{"compound": "Er-Ti-Ga compound ErTi2Ga4", "space_group": "I4/mmm", "method": "DFT (r2SCAN)", "C_V at 50 K [J/(mol K)]": 52.5, "C_V at 100 K [J/(mol K)]": 112.7, "C_V at 200 K [J/(mol K)]": 154.0, "C_V at 298 K [J/(mol K)]": 164.5, "C_V at 600 K [J/(mol K)]": 172.2, "C_V at 1000 K [J/(mol K)]": 173.6}
{"compound": "YAuGe", "space_group": "P63mc", "method": "DFT (r2SCAN)", "C_V at 50 K [J/(mol K)]": 32.4, "C_V at 100 K [J/(mol K)]": 56.4, "C_V at 200 K [J/(mol K)]": 69.3, "C_V at 298 K [J/(mol K)]": 72.3, "C_V at 600 K [J/(mol K)]": 74.1, "C_V at 1000 K [J/(mol K)]": 74.7}
{"compound": "Ba2InGaS5 (barium indium gallium sulfide)", "space_group": "Cmc21", "method": "r2SCAN+rVV10", "C_V at 50 K [J/(mol K)]": 71.1, "C_V at 100 K [J/(mol K)]": 137.7, "C_V at 200 K [J/(mol K)]": 192.6, "C_V at 298 K [J/(mol K)]": 208.8, "C_V at 600 K [J/(mol K)]": 220.5, "C_V at 1000 K [J/(mol K)]": 223.2}
{"compound": "ScMnGe (scandium manganese germanide)", "space_group": "P-62m", "method": "DFT (r2SCAN)", "C_V at 50 K [J/(mol K)]": 15.3, "C_V at 100 K [J/(mol K)]": 43.8, "C_V at 200 K [J/(mol K)]": 64.5, "C_V at 298 K [J/(mol K)]": 69.9, "C_V at 600 K [J/(mol K)]": 73.5, "C_V at 1000 K [J/(mol K)]": 74.4}
{"compound": "Ta-W compound TaW7", "space_group": "Im-3m", "method": "DFT (r2SCAN)", "C_V at 50 K [J/(mol K)]": 45.6, "C_V at 100 K [J/(mol K)]": 127.2, "C_V at 200 K [J/(mol K)]": 176.8, "C_V at 298 K [J/(mol K)]": 188.8, "C_V at 600 K [J/(mol K)]": 196.8, "C_V at 1000 K [J/(mol K)]": 198.4}
{"compound": "Ta2Se", "space_group": "P4/nmm", "method": "r2SCAN+rVV10", "C_V at 50 K [J/(mol K)]": 23.7, "C_V at 100 K [J/(mol K)]": 52.2, "C_V at 200 K [J/(mol K)]": 67.8, "C_V at 298 K [J/(mol K)]": 71.7, "C_V at 600 K [J/(mol K)]": 74.1, "C_V at 1000 K [J/(mol K)]": 74.4}
{"compound": "AgSc5S8 (silver scandium sulfide)", "space_group": "F-43m", "method": "DFT (r2SCAN)", "C_V at 50 K [J/(mol K)]": 69, "C_V at 100 K [J/(mol K)]": 175, "C_V at 200 K [J/(mol K)]": 281, "C_V at 298 K [J/(mol K)]": 315, "C_V at 600 K [J/(mol K)]": 340, "C_V at 1000 K [J/(mol K)]": 346}
{"compound": "Tl3NbSe4", "space_group": "I-43m", "method": "r2SCAN+rVV10", "C_V at 50 K [J/(mol K)]": 124.0, "C_V at 100 K [J/(mol K)]": 162.4, "C_V at 200 K [J/(mol K)]": 185.6, "C_V at 298 K [J/(mol K)]": 192.8, "C_V at 600 K [J/(mol K)]": 197.6, "C_V at 1000 K [J/(mol K)]": 199.2}
{"compound": "Ag2In2SeS3", "space_group": "C2", "method": "r2SCAN+rVV10", "C_V at 50 K [J/(mol K)]": 79.2, "C_V at 100 K [J/(mol K)]": 128.8, "C_V at 200 K [J/(mol K)]": 172.8, "C_V at 298 K [J/(mol K)]": 186.4, "C_V at 600 K [J/(mol K)]": 196.0, "C_V at 1000 K [J/(mol K)]": 198.4}
{"compound": "ilmenite CdSnO3", "space_group": "R-3", "method": "DFT (r2SCAN)", "C_V at 50 K [J/(mol K)]": 19.0, "C_V at 100 K [J/(mol K)]": 44.0, "C_V at 200 K [J/(mol K)]": 79.5, "C_V at 298 K [J/(mol K)]": 98.5, "C_V at 600 K [J/(mol K)]": 117.0, "C_V at 1000 K [J/(mol K)]": 122.0}
{"compound": "Ba2ZrMoO6 (barium zirconium molybdenum oxide)", "space_group": "I4/mmm", "method": "r2SCAN+U", "C_V at 50 K [J/(mol K)]": 41, "C_V at 100 K [J/(mol K)]": 102, "C_V at 200 K [J/(mol K)]": 173, "C_V at 298 K [J/(mol K)]": 205, "C_V at 600 K [J/(mol K)]": 236, "C_V at 1000 K [J/(mol K)]": 244}
{"compound": "BaSc3(BO3)4", "space_group": "R32", "method": "DFT (r2SCAN)", "C_V at 50 K [J/(mol K)]": 46, "C_V at 100 K [J/(mol K)]": 138, "C_V at 200 K [J/(mol K)]": 260, "C_V at 298 K [J/(mol K)]": 330, "C_V at 600 K [J/(mol K)]": 430, "C_V at 1000 K [J/(mol K)]": 470}
{"compound": "BaRh2Ge2 (barium rhodium germanide)", "space_group": "I4/mmm", "method": "DFT (r2SCAN)", "C_V at 50 K [J/(mol K)]": 41.5, "C_V at 100 K [J/(mol K)]": 82.0, "C_V at 200 K [J/(mol K)]": 110.5, "C_V at 298 K [J/(mol K)]": 118.0, "C_V at 600 K [J/(mol K)]": 123.0, "C_V at 1000 K [J/(mol K)]": 124.0}
{"compound": "Mg-Cu-Sn compound MgCuSn", "space_group": "F-43m", "method": "DFT (r2SCAN)", "C_V at 50 K [J/(mol K)]": 22.2, "C_V at 100 K [J/(mol K)]": 49.2, "C_V at 200 K [J/(mol K)]": 66.6, "C_V at 298 K [J/(mol K)]": 70.8, "C_V at 600 K [J/(mol K)]": 73.8, "C_V at 1000 K [J/(mol K)]": 74.4}
{"compound": "LiH2C5O4", "space_group": "P-1", "method": "DFT (r2SCAN)", "C_V at 50 K [J/(mol K)]": 25, "C_V at 100 K [J/(mol K)]": 54, "C_V at 200 K [J/(mol K)]": 100, "C_V at 298 K [J/(mol K)]": 137, "C_V at 600 K [J/(mol K)]": 210, "C_V at 1000 K [J/(mol K)]": 253}
{"compound": "CuSe6F2", "space_group": "P-1", "method": "r2SCAN+rVV10", "C_V at 50 K [J/(mol K)]": 88.2, "C_V at 100 K [J/(mol K)]": 149.4, "C_V at 200 K [J/(mol K)]": 194.4, "C_V at 298 K [J/(mol K)]": 208.8, "C_V at 600 K [J/(mol K)]": 220.5, "C_V at 1000 K [J/(mol K)]": 223.2}
{"compound": "RbAuBr2Cl2", "space_group": "C2/c", "method": "r2SCAN+rVV10", "C_V at 50 K [J/(mol K)]": 75.6, "C_V at 100 K [J/(mol K)]": 112.2, "C_V at 200 K [J/(mol K)]": 136.2, "C_V at 298 K [J/(mol K)]": 142.8, "C_V at 600 K [J/(mol K)]": 148.2, "C_V at 1000 K [J/(mol K)]": 148.8}
{"compound": "SrLaMgRuO6", "space_group": "Pc", "method": "DFT (r2SCAN)", "C_V at 50 K [J/(mol K)]": 32, "C_V at 100 K [J/(mol K)]": 85, "C_V at 200 K [J/(mol K)]": 160, "C_V at 298 K [J/(mol K)]": 197, "C_V at 600 K [J/(mol K)]": 234, "C_V at 1000 K [J/(mol K)]": 243}
{"compound": "LaY3Se6 (lanthanum yttrium selenide)", "space_group": "P21/m", "method": "r2SCAN+rVV10", "C_V at 50 K [J/(mol K)]": 91, "C_V at 100 K [J/(mol K)]": 181, "C_V at 200 K [J/(mol K)]": 229, "C_V at 298 K [J/(mol K)]": 240, "C_V at 600 K [J/(mol K)]": 247, "C_V at 1000 K [J/(mol K)]": 249}
{"compound": "alpha-Bi(SeO3)Cl", "method": "DFT (r2SCAN)", "C_V at 50 K [J/(mol K)]": 39.6, "C_V at 100 K [J/(mol K)]": 73.2, "C_V at 200 K [J/(mol K)]": 106.2, "C_V at 298 K [J/(mol K)]": 123.0, "C_V at 600 K [J/(mol K)]": 141.0, "C_V at 1000 K [J/(mol K)]": 146.4}
{"compound": "HgBeS2", "space_group": "I-42d", "method": "DFT (r2SCAN)", "C_V at 50 K [J/(mol K)]": 24.4, "C_V at 100 K [J/(mol K)]": 44.4, "C_V at 200 K [J/(mol K)]": 72.0, "C_V at 298 K [J/(mol K)]": 84.4, "C_V at 600 K [J/(mol K)]": 95.2, "C_V at 1000 K [J/(mol K)]": 98.0}
{"compound": "Co3MnTe4 (cobalt manganese telluride)", "space_group": "P-43m", "method": "DFT (r2SCAN)", "C_V at 50 K [J/(mol K)]": 79.2, "C_V at 100 K [J/(mol K)]": 143.2, "C_V at 200 K [J/(mol K)]": 181.6, "C_V at 298 K [J/(mol K)]": 191.2, "C_V at 600 K [J/(mol K)]": 197.6, "C_V at 1000 K [J/(mol K)]": 198.4}
{"compound": "NbCoGe (niobium cobalt germanide)", "space_group": "Pnma", "method": "DFT (r2SCAN)", "C_V at 50 K [J/(mol K)]": 12.6, "C_V at 100 K [J/(mol K)]": 38.7, "C_V at 200 K [J/(mol K)]": 61.8, "C_V at 298 K [J/(mol K)]": 68.4, "C_V at 600 K [J/(mol K)]": 73.2, "C_V at 1000 K [J/(mol K)]": 74.1}
{"compound": "LaNiBi", "space_group": "F-43m", "method": "DFT (r2SCAN)", "C_V at 50 K [J/(mol K)]": 38.4, "C_V at 100 K [J/(mol K)]": 62.1, "C_V at 200 K [J/(mol K)]": 71.4, "C_V at 298 K [J/(mol K)]": 73.2, "C_V at 600 K [J/(mol K)]": 74.4, "C_V at 1000 K [J/(mol K)]": 74.7}
{"compound": "Rb4Mg3H10 (rubidium magnesium hydride)", "space_group": "Cmce", "method": "DFT (r2SCAN)", "C_V at 50 K [J/(mol K)]": 82, "C_V at 100 K [J/(mol K)]": 133, "C_V at 200 K [J/(mol K)]": 196, "C_V at 298 K [J/(mol K)]": 252, "C_V at 600 K [J/(mol K)]": 350, "C_V at 1000 K [J/(mol K)]": 393}
{"compound": "CsCN7", "space_group": "P212121", "method": "DFT (r2SCAN)", "C_V at 50 K [J/(mol K)]": 55.8, "C_V at 100 K [J/(mol K)]": 81.0, "C_V at 200 K [J/(mol K)]": 106.2, "C_V at 298 K [J/(mol K)]": 127.8, "C_V at 600 K [J/(mol K)]": 175.5, "C_V at 1000 K [J/(mol K)]": 201.6}
{"compound": "Heusler Rh2CuSn", "space_group": "Fm-3m", "method": "DFT (r2SCAN)", "C_V at 50 K [J/(mol K)]": 27.6, "C_V at 100 K [J/(mol K)]": 65.6, "C_V at 200 K [J/(mol K)]": 89.2, "C_V at 298 K [J/(mol K)]": 94.8, "C_V at 600 K [J/(mol K)]": 98.4, "C_V at 1000 K [J/(mol K)]": 99.2}
{"compound": "CrP3O9", "space_group": "P21/c", "method": "r2SCAN+U", "C_V at 50 K [J/(mol K)]": 25, "C_V at 100 K [J/(mol K)]": 69, "C_V at 200 K [J/(mol K)]": 147, "C_V at 298 K [J/(mol K)]": 196, "C_V at 600 K [J/(mol K)]": 272, "C_V at 1000 K [J/(mol K)]": 302}
{"compound": "Rb2CuV2O4(PO4)2", "space_group": "P21/c", "method": "DFT (r2SCAN)", "C_V at 50 K [J/(mol K)]": 84, "C_V at 100 K [J/(mol K)]": 165, "C_V at 200 K [J/(mol K)]": 270, "C_V at 298 K [J/(mol K)]": 331, "C_V at 600 K [J/(mol K)]": 418, "C_V at 1000 K [J/(mol K)]": 450}
{"compound": "Mn-Co compound Mn5Co", "space_group": "Cmmm", "method": "DFT (r2SCAN)", "C_V at 50 K [J/(mol K)]": 31.8, "C_V at 100 K [J/(mol K)]": 90.0, "C_V at 200 K [J/(mol K)]": 130.2, "C_V at 298 K [J/(mol K)]": 140.4, "C_V at 600 K [J/(mol K)]": 147.0, "C_V at 1000 K [J/(mol K)]": 148.8}
{"compound": "Li4SrP2", "space_group": "R-3m", "method": "DFT (r2SCAN)", "C_V at 50 K [J/(mol K)]": 23.1, "C_V at 100 K [J/(mol K)]": 68.6, "C_V at 200 K [J/(mol K)]": 126.0, "C_V at 298 K [J/(mol K)]": 149.1, "C_V at 600 K [J/(mol K)]": 167.3, "C_V at 1000 K [J/(mol K)]": 172.2}
{"compound": "Sr2O(CN2)", "space_group": "R-3m", "method": "DFT (r2SCAN)", "C_V at 50 K [J/(mol K)]": 25.2, "C_V at 100 K [J/(mol K)]": 63.0, "C_V at 200 K [J/(mol K)]": 99.6, "C_V at 298 K [J/(mol K)]": 114.6, "C_V at 600 K [J/(mol K)]": 132.6, "C_V at 1000 K [J/(mol K)]": 141.0}